compound  symmetry  case  method  remark  result
La6IrO12  R-3, rhombohedral  +2.4% uniaxial strain along [0001]  DFT (r2SCAN)  -  net spin moment 0.16 Bohr magnetons per atom
In2HfF11  Ibam, orthorhombic  -  r2SCAN shifted to the HSE06 gap  -  static refractive index n(0) 1.59; high-frequency dielectric constant ε_∞ 2.53; real part of the complex refractive index at 589 nm 1.65; zero-frequency electronic birefringence Δn(0) 0.276; refractive-index anisotropy at 589 nm 0.380; Abbe number 10
Cs2CuSb  Cmcm  -  r2SCAN+rVV10  -  magnitude of e²qQ/h at the Cu site 47.8 MHz; highest NQR transition frequency for Cu 24.1 MHz; Sb-site V_zz -2.39 ×10²¹ V/m²; (V_xx − V_yy)/V_zz at the Sb site 0.47; magnitude of e²qQ/h at the Sb site 31.4 MHz; highest NQR transition frequency for Sb 9.07 MHz
Ca2Si5N8  Cc, monoclinic  -  r2SCAN+rVV10  -  heat of formation -1.47 eV atom⁻¹
La3Ga  P21/m, monoclinic  -  DFT (r2SCAN)  -  volume 30.7 Å³/atom
ordered Cd0.5Zn0.5GeAs2  I-4, tetragonal  -  DFT (r2SCAN)  -  average on-site harmonic force constant for cadmium 102 N/m; average on-site harmonic force constant for zinc 92 N/m; average on-site harmonic force constant for germanium 179 N/m; average on-site harmonic force constant for arsenic 161 N/m
C7H10FO7PS  P-1, triclinic  -  r2SCAN+rVV10  -  shortest H–O distance 0.99 Å; shortest C–H distance 1.08 Å; shortest C–F distance 1.34 Å; closest C–C contact distance 1.38 Å; shortest O–S distance 1.46 Å; shortest P–O distance 1.50 Å
La2CoRuGe2  P-4m2  -  DFT (r2SCAN)  -  shortest Co–Ge distance 2.47 Å; shortest Ru–Ge distance 2.47 Å; shortest La–Co distance 3.06 Å
BiMn3O8  P4332, cubic  -  r2SCAN+U  -  G-modulus 59.7 GPa; E-modulus 149 GPa; Poisson's coefficient ν 0.24; density ρ 5.48 g/cm^3; K 97.0 GPa; elastic anisotropy (universal index) 0.65
Co2NbTe3  P21/m, monoclinic  -  r2SCAN+rVV10  -  DOS at E_F with SOC 0.27 per eV per atom
C16H18Cl2O2Sn  P-1, triclinic  -  r2SCAN+rVV10  -  heat of formation -0.20 eV atom⁻¹
Pnma PtGe(101) on F-43m BAs(110)  -  -  r2SCAN+rVV10 with HSE06 band edges  this method failed a lab check: a barrier's change between two metals on one substrate  n-type Schottky barrier 1.55 eV; p-type Schottky barrier 0.205 eV